Simulation summary

## Ag3SbS4 [Pmn21]
HSEsol results
conventional cell volume: 375.4 Å³
number of formula units Z: 2

## Ba2Pt6GaGe [R-3m]
DFT (r2SCAN) results
conventional cell volume (hexagonal axes, 30 atoms): 655.5 Å³

## Cs2PbCdCl6 [P4/mmm]
DFT (r2SCAN) results
conventional cell volume: 328.6 Å³
number of formula units Z: 1

## MgZnTe2 [P3m1]
WC results
conventional cell volume: 122.4 Å³
number of formula units Z: 1
volume per atom: 30.61 Å³

## D022 VNi3 [I4/mmm]
MACE-MPA-0 (machine-learned potential) results
conventional cell volume (Z = 2): 90.67 Å³

## CdV2O6 [P-31m]
DFT (r2SCAN) results
conventional cell volume: 101.2 Å³
number of formula units Z: 1

## cubic Laves phase ZrCo2
DFT-PBEsol results
conventional cell volume: 314.2 Å³
number of atoms in the cell: 24

## GaBNP [P-6m2]
DFT (LDA) results
conventional cell volume: 65.14 Å³
number of atoms in the cell: 4

## NiPt3Al4 [Im-3m]
DFT-PBEsol results
conventional cell volume (16 atoms): 220.5 Å³

## CsMgScSe3 [Cmcm]
DFT (r2SCAN) results
conventional cell volume: 710.2 Å³
number of formula units Z: 4

## Pd3Cu4 [Fmmm]
DFT (r2SCAN) results
conventional cell volume: 364.4 Å³
number of atoms in the cell: 28

## SrMg2I6 [C2/m]
SevenNet-l3i5+D3(BJ) (machine-learned potential) results
conventional cell volume: 668.9 Å³
number of formula units Z: 2